Compound & Symmetry & Case & Theory & Remark & Net moment [μB per atom] \\
\hline
Li3CrH6 & R-3c & - & r2SCAN meta-GGA & - & 0.00 \\
FeNi6Pt5 & Immm, #71 & - & r2SCAN meta-GGA & - & 0.84 \\
NbReSe2Te2 & P3m1, #156 & - & r²SCAN+rVV10 & doubtful: two programs disagree under rVV10 & 0.23 \\
AlC3Ti4 & P6_3/mmc, #194 & - & r2SCAN meta-GGA & - & 0.00 \\
Co3Fe2Pt & P3m1, #156 & - & optB88-vdW & - & 1.78 \\
α-O & C2/m & -1.5% biaxial strain in the (100) plane & HSE06+D3(BJ) & - & 1.00 \\
Te5V & Cmcm, #63 & - & r²SCAN+rVV10 & - & 0.00 \\
Cu(H2PO2)2 & P21/c & - & r²SCAN+rVV10 & - & 0.09 \\
CdCo2Pt8Zn & I4/mmm, #139 & under 15 GPa pressure & DFT (PBEsol) & - & 0.43 \\
Pd4RuTi5 & P4/mmm, #123 & - & r2SCAN meta-GGA & - & 0.09 \\
SnTe2 & I4/mcm & - & r²SCAN+rVV10 & - & 0.00 \\
scheelite-type AsO4Y & I4_1/a, #88 & - & r2SCAN meta-GGA & - & 0.00 \\
MnMo2F12 & P-1 & - & r²SCAN+U+rVV10 & - & 0.00 \\
Ir2O6Ra & P-31m, #162 & - & r2SCAN meta-GGA & - & 0.00 \\
FeMoSc & Imma, #74 & - & DFT (PBEsol) & - & 0.24 \\
Mo2RuV3 & Cmmm, #65 & - & r2SCAN meta-GGA & - & 0.00 \\
CoFe3Pt4 & Pmma, #51 & - & r2SCAN meta-GGA & - & 1.64 \\
AlMoTi6 & R-3m, #166 & - & r2SCAN meta-GGA & - & 0.00 \\
Mo2O3 & Pbcn, #60 & - & r2SCAN meta-GGA & - & 0.00 \\
Ag5AuTi2 & Cmmm, #65 & - & r2SCAN meta-GGA & - & 0.27 \\
Mn2OsSi & F-43m, #216 & - & DFT-LDA & not the ground state; doubtful & 0.50 \\
Zr3Ni8Ga & R3m & - & r2SCAN meta-GGA & - & 0.05 \\
Rb2U3OsO12 & C2/m & - & r2SCAN meta-GGA & - & 0.00 \\
C14H24N2NiO15P4 & C2/c, #15 & under 0.5 GPa pressure & M08-SO & - & 0.03 \\
beta-FeMoO4 & C2/m & - & r²SCAN+U & - & 0.00 \\
Cl6LiTiTl2 & R-3, #148 & - & DFT-LDA & - & 0.10 \\
FeTe2V & Pmna, #53 & - & r²SCAN+rVV10 & - & 0.00 \\
Ac2CeSe6Tl3 & C2/m, #12 & - & r²SCAN+rVV10 & - & 0.08 \\
B2FeO4 & P-1, #2 & - & r²SCAN+U & - & 0.00 \\
Ba3Fe2Se9Sr & P3m1, #156 & under 1.5 GPa pressure & HSE12s & not the ground state & 0.01 \\
CmS2 & P2_1/m, #11 & +1.6% uniaxial deformation along [001] & r2SCAN meta-GGA & - & 0.00 \\
As2BaGe2In2 & R-3m, #166 & - & r²SCAN+rVV10 & - & 0.00 \\